| crystal | space group | method | result |
|---|---|---|---|
| MgPd2In3 | P6/mmm, hexagonal | PET-OMat-S (machine-learned potential) | unit cell volume 130.8 Å³; number of formula units Z 1 |
| TcSi2 | I4/mmm, tetragonal | r²SCAN | cell volume 77.40 Å³; number of atoms in the cell 6; volume per atom 12.90 Å³ |
| Ca2SnO4 | Pbam | r²SCAN | unit cell volume (14 atoms) 183.7 Å³ |
| NiPdSi2 | P4mm, tetragonal | SevenNet-0 (machine-learned potential) | conventional cell volume (Z = 1) 52.36 Å³; volume per atom 13.09 Å³ |
| PrTiGe | P4/nmm, tetragonal | SevenNet-l3i5 (machine-learned potential) | volume of the conventional unit cell (6 atoms) 137.9 Å³ |
| GdScO3 | P63/mmc | MACE-MPA-0 (machine-learned potential) | volume of the conventional unit cell (Z = 2) 141.6 Å³ |
| AgCdBeAlS4 | I-4, tetragonal | r²SCAN+rVV10 | cell volume 317.9 Å³; number of atoms in the cell 16 |
| Ti4CoBi2 | I4/mcm, tetragonal | r²SCAN | volume of the conventional unit cell 542.6 Å³; number of formula units Z 4; volume per atom 19.38 Å³ |
| LuHg2 | P6/mmm, hexagonal | r²SCAN | conventional cell volume (3 atoms) 68.37 Å³ |
| ZnPb2Sn2Te5 | Imm2, orthorhombic | HSE12 | cell volume V (20 atoms) 645.1 Å³; volume per atom 32.26 Å³ |
| ordered IrPTe0.75S0.25 | R3, rhombohedral | HSE | conventional cell volume (hexagonal axes) 630.6 Å³; number of atoms in the cell 36; volume per atom 17.52 Å³ |
| CeHoSi | I4/mmm, tetragonal | r²SCAN+rVV10 | conventional cell volume (12 atoms) 283.6 Å³ |
| RbMg2As2H | P3m1, trigonal | r²SCAN | unit cell volume 148.4 Å³; number of atoms in the cell 6 |
| corundum-type In2O3 | R-3c, rhombohedral | PET-MAD-S 1.6 (machine-learned potential) | volume of the conventional unit cell (hexagonal axes, Z = 6) 382.1 Å³ |
| Lu5Ir2 | C2/c | r²SCAN | conventional cell volume 675.6 Å³; number of atoms in the cell 28 |
| KRbCdFCl3 | Imm2, orthorhombic | r²SCAN | unit cell volume 374.7 Å³; number of formula units Z 2 |
| CuGeSbTe | R3m, rhombohedral | r²SCAN | unit cell volume (hexagonal axes) 326.3 Å³; number of atoms in the cell 12 |
| rock-salt GeS | Fm-3m | SCAN | conventional cell volume 156.1 Å³; number of formula units Z 4 |
| Mg2HgZnO4 | P4/mmm, tetragonal | r²SCAN | unit-cell volume 89.66 Å³; number of formula units Z 1 |
| Ge23SiO48 | C2, monoclinic | r²SCANh | unit cell volume 1947 Å³; number of atoms in the cell 144; volume per atom 13.52 Å³ |
| Cu2InBS4 | I-4, tetragonal | r²SCAN | unit-cell volume 279.2 Å³; number of atoms in the cell 16 |
| CuNiP | F-43m | OFR2 | conventional cell volume 149.2 Å³; number of formula units Z 4 |
| Ti6RuGa2 | P-62m, hexagonal | HSE | volume of the unit cell (9 atoms) 146.0 Å³; volume per atom 16.22 Å³ |
| YAlN2 | P3m1 | GGA-PBEsol | conventional cell volume (4 atoms) 56.34 Å³ |